First-principles data

Within r²SCAN with spin–orbit coupling, p-type carriers in Ag₂GeSeS₂ (space group Cmc2₁) (remark: The undoped crystal's own electrons and holes change the coefficient by 10 μV/K or more up to 10¹⁹ per cm³ at 900 K, and the second set's often at heavier doping and lower temperature too. Those values hang on the gap, and on giving electrons and holes the same relaxation time. r2SCAN usually makes a gap too narrow. HSE06 gives these bands a gap of 1.45 eV) is found to have a Seebeck coefficient (1e+18 cm⁻³ doping, 600 K) of 674 μV K⁻¹, a Seebeck coefficient (1e+19 cm⁻³ doping, 600 K) of 479 μV K⁻¹, a Seebeck coefficient (1e+20 cm⁻³ doping, 600 K) of 286 μV K⁻¹ and a Seebeck coefficient (1e+21 cm⁻³ doping, 600 K) of 122 μV K⁻¹.

A (001) film of HfNb6Mo2 (about 9 Å thick (on the ordered crystal's own axes), with Ta for the outermost Nb) was studied in HSEsol+SOC, where its work function φ equals 3.8 eV.

HgLiPO₄ (space group P4̄2₁m) (at T = 300 K) was studied in r²SCAN+rVV10, where its percentage ratio of third-order to harmonic forces under classical thermal sampling equals 15, its percent 4-phonon contribution to τ⁻¹ of heat-carrying phonons equals 15 and its percentage of κ_lat carried by phonon coherences equals 7.

A randomly substituted solid solution of Ba₅Nb₂Ta₂O₁₅ (space group P3̄m1) was studied in r2SCAN, where its volume equals 14 Å^3/atom.

Within HSE06, LaPtO3 (space group P21/m) is found to have a calculated electronic band gap of 0.6 eV.

InFe₄Sc (space group F4̄3m) was studied in r2SCAN, where its elastic constant C11 equals 171 GPa, its elastic constant C12 equals 77.3 GPa and its elastic constant C44 equals 82.3 GPa.

molybdenum dioxydichloride (MoO₂Cl₂) (space group Pmm2) was studied in r²SCAN+rVV10, where its in-plane electron effective mass equals 3.1 mₑ, its electron DOS mass m_de equals 7.3 mₑ, its effective conduction band density of states (300 K) equals 5e+20 per cm³, its energy offset of the second conduction band from the first equals 0.73 eV, its m_h equals 1.7 mₑ and its hole mass m_h along the layers equals 1.5 mₑ.

yttrium monocarbide (YC) (space group P6̄m2) was studied in r2SCAN, where its volume equals 17 Å^3/atom.

VGeO₄ (space group I4̄) was studied in PBEsol, where its net magnetic moment μ equals 0.2 μ_B/atom.

Sc2FeNiGa4 (space group Amm2) was studied in r2SCAN, where its 3d-projected electron count per Sc site in the occupied bands equals 1.9, its mean energy of the filled scandium 3d states measured from the Fermi level equals -1.96 eV, its 3d-projected electron count per Fe site in the occupied bands equals 6.8, its mean energy of the filled iron 3d states measured from the Fermi level equals -2.40 eV, its 3d-projected electron count per Ni site in the occupied bands equals 8.9 and its mean energy of the filled nickel 3d states measured from the Fermi level equals -2.03 eV.

MnP₃ (space group Pnma) was studied in r2SCAN, where its 3d-projected electron count per Mn site in the occupied bands equals 5.9, its mean energy of the filled manganese 3d states measured from the Fermi level equals -2.36 eV, its 3p-projected electron count per P site in the occupied bands equals 3.5 and its mean energy of the filled phosphorus 3p states measured from the Fermi level equals -4.56 eV.

VZnBiO₅ (space group P2₁/c) was studied in r2SCAN, where its principal EFG component V_zz at the Bi site equals -59.0 ×10²¹ V/m², its (V_xx − V_yy)/V_zz at the Bi site equals 0.44, its magnitude of e²qQ/h at the Bi site equals 602 MHz, its highest Bi NQR frequency equals 98.8 MHz, its principal EFG component V_zz at the Zn site equals 3.89 ×10²¹ V/m² and its (V_xx − V_yy)/V_zz at the Zn site equals 0.61.